First-principles data

crystal, space group, method, result
Ga3Al2As5, Cm, SevenNet-l3i5 (machine-learned potential), unit cell volume 475.9 Å³; number of formula units Z 2
orthorhombic Rb6Fr2Te3Se, #42, DFT-PBEsol, cell volume 2415 Å³; number of formula units Z 4
rhombohedral ZrHf2SiO8, #160, DFT-r2SCAN, unit-cell volume (hexagonal axes) 364.5 Å³; number of atoms in the cell 36
rhombohedral HgHfS2, #166, DFT-PBEsol, "conventional cell volume (hexagonal axes, 12 atoms) 282.7 Å³; volume per atom 23.56 Å³"
tetragonal Cu8BaP4, #87, DFT-PBE, volume of the conventional unit cell 405.1 Å³; number of formula units Z 2
HgZnS2, P3m1, DFT (LDA), volume of the unit cell (20 atoms) 431.7 Å³
tetragonal Pb2Ca2AsP, #99, DFT-HSE06, cell volume V 169.2 Å³; number of formula units Z 1
V3O6(AsO4), P-4, r2SCAN+U, conventional cell volume 171.6 Å³; number of atoms in the cell 14
MgAgBi, P63mc, DFT-PBEsol, conventional cell volume 144.6 Å³; number of formula units Z 2; volume per atom 24.10 Å³
hexagonal perovskite Ta4Ba5O15, -, PET-OMAD-S+D3(BJ) (machine-learned potential), cell volume (Z = 1) 332.4 Å³; volume per atom 13.85 Å³
orthorhombic AuCuGd, #44, DFT-r2SCAN, unit cell volume 240.5 Å³; number of atoms in the cell 12
face-centered cubic lithium metal, -, AM05, unit cell volume 83.20 Å³; number of atoms in the cell 4
CrNbO4, P2/c, DFT-r2SCAN, volume of the conventional unit cell (12 atoms) 143.5 Å³
tetragonal Ti2Ge2SbTe, #99, DFT-r2SCAN, conventional cell volume (Z = 1) 114.4 Å³
Ba2CdIn7, P-4m2, DFT-r2SCAN, conventional cell volume 298.7 Å³; number of formula units Z 1
NiAs-type zirconium monotelluride, -, PET-OMAD-S (machine-learned potential), conventional cell volume (4 atoms) 93.03 Å³
tetragonal CdCoLa2Mg, #123, DFT-r2SCAN, unit-cell volume (5 atoms) 136.6 Å³; volume per atom 27.31 Å³
orthorhombic Ir2PaEu, #59, DFT-r2SCAN, unit cell volume 188.6 Å³; number of atoms in the cell 8
In2O, Pn-3m, DFT-PBE, volume of the unit cell (6 atoms) 135.9 Å³
As, Pm-3m, PBE+D4, unit cell volume (1 atom) 19.75 Å³
monoclinic MnSc3BC3, #8, SevenNet-0 (machine-learned potential), unit-cell volume 187.3 Å³; number of atoms in the cell 16
B2 cesium chloride, -, DFT-r2SCAN, unit cell volume (2 atoms) 71.09 Å³
BaCaBiF, P4/nmm, PET-MAD-S 1.6 (machine-learned potential), unit cell volume (Z = 2) 243.7 Å³
trigonal B4N3As, #156, BLYP, unit cell volume (8 atoms) 64.11 Å³
CaMgBiI, R-3m, rVV10, volume of the conventional unit cell (hexagonal axes) 835.1 Å³; number of formula units Z 6
tetragonal SnCd2GeAs4, #121, PET-OMat-S (machine-learned potential), unit-cell volume 448.5 Å³; number of formula units Z 2
orthorhombic lanthanum chromite, #74, DFT-r2SCAN, cell volume (20 atoms) 234.1 Å³
trigonal GaYF6, #163, DFT-PBE, cell volume 243.2 Å³; number of formula units Z 2; volume per atom 15.20 Å³
hexagonal FeSc6Ge2, #189, DFT-r2SCAN, unit cell volume 183.2 Å³; number of formula units Z 1
orthorhombic Ir2TaYSb2, #31, DFT-r2SCAN, cell volume V 257.9 Å³; number of formula units Z 2
tetragonal Y2Sr2O4IBr, #99, SevenNet-0 (machine-learned potential), conventional cell volume 444.6 Å³; number of formula units Z 2; volume per atom 22.23 Å³
tetragonal MgSrCs2As2, #115, r2SCAN+rVV10, volume of the conventional unit cell (6 atoms) 211.8 Å³; volume per atom 35.30 Å³